rev-vdW-DF2 gives H2MnO2 (C2/m, #12) a volume of the conventional unit cell (10 atoms) of 87.78 Å³ and a volume per atom of 8.778 Å³.
DFT-LDA gives Pb2AlNbO6 (Amm2) a volume of the conventional unit cell of 237.5 Å³, a number of atoms in the cell of 20 and a volume per atom of 11.88 Å³.
PET-OMat-S (machine-learned potential) predicts that Pt2NiCuAl6 (Amm2) has a volume of the conventional unit cell (20 atoms) of 285.4 Å³.
PET-OMAD-S (machine-learned potential) predicts that Ta2Co (I4/mcm) has a volume of the conventional unit cell of 180.8 Å³ and a number of atoms in the cell of 12.
r²SCAN+SOC predicts that intermetallic AgCuSn (Amm2, #38) has a volume of the conventional unit cell (Z = 2) of 111.4 Å³.
DFT-LDA gives ordered Bi2Se1.5S1.5 (P2/m, #10) a volume of the conventional unit cell of 260.6 Å³, a number of atoms in the cell of 10 and a volume per atom of 26.06 Å³.
DFT (PBEsol) gives uranium diantimonide (P4/nmm, #129) a volume of the conventional unit cell (Z = 2) of 154.0 Å³ and a volume per atom of 25.66 Å³.
r2SCAN meta-GGA gives intermetallic CsK3Na8 (P3m1, #156) a volume of the conventional unit cell of 619.6 Å³ and a number of atoms in the cell of 12.
r2SCAN meta-GGA predicts that the cesium hafnium nitride Cs2Hf12N15 (C2/m, #12) has a volume of the conventional unit cell (58 atoms) of 823.6 Å³.
HISS gives intermetallic Co4ZnIn3 (P4/mmm, #123) a volume of the conventional unit cell of 108.5 Å³ and a number of formula units Z of 1.
DFT-LDA gives intermetallic MnRu (Amm2, #38) a volume of the conventional unit cell (Z = 2) of 46.82 Å³.
HISS predicts that CuIn3P2Te2 (P-4m2) has a volume of the conventional unit cell of 220.3 Å³ and a number of atoms in the cell of 8.
HSE06 hybrid DFT predicts that Fe2HfF8 (I-42m) has a volume of the conventional unit cell of 262.7 Å³, a number of atoms in the cell of 22 and a volume per atom of 11.94 Å³.
r²SCAN+U predicts that MgMo2O7 (R-3) has a volume of the conventional unit cell (hexagonal axes) of 571.5 Å³ and a number of formula units Z of 3.
PBEsol+D3(BJ) gives ordered In0.5Ga0.5Se (R3m, #160) a volume of the conventional unit cell (hexagonal axes, 12 atoms) of 301.0 Å³.
r2SCAN meta-GGA predicts that the cesium tantalum iodide CsTaI6 (R-3, #148) has a volume of the conventional unit cell (hexagonal axes, 24 atoms) of 1055 Å³.
HSE06+D3 predicts that stephanite (Ag5SbS4) has a volume of the conventional unit cell of 792.0 Å³ and a number of atoms in the cell of 40.
HSE06 hybrid DFT gives RaLi2GeTe3Se (Cm, #8) a volume of the conventional unit cell of 506.1 Å³, a number of formula units Z of 2 and a volume per atom of 31.63 Å³.
r²SCAN+rVV10 predicts that NaLi3TiSe4 (P-43m) has a volume of the conventional unit cell of 229.3 Å³ and a number of atoms in the cell of 9.
r2SCAN meta-GGA predicts that NaSiO(AsO4) (C2/c) has a volume of the conventional unit cell of 326.4 Å³, a number of atoms in the cell of 32 and a volume per atom of 10.20 Å³.
DFT (PBEsol) predicts that intermetallic Ba2Bi (I4/mmm, #139) has a volume of the conventional unit cell (12 atoms) of 515.4 Å³.
PET-MAD-S 1.6+D3(BJ) (machine-learned potential) predicts that BiTeF (P63mc, #186) has a volume of the conventional unit cell of 162.1 Å³ and a number of formula units Z of 2.
MACE-MPA-0 (machine-learned potential) predicts that Ta5Co (Cmmm) has a volume of the conventional unit cell (Z = 2) of 202.3 Å³.
r2SCAN meta-GGA predicts that hafnium germanate (C2/m, #12) has a volume of the conventional unit cell (Z = 4) of 307.1 Å³.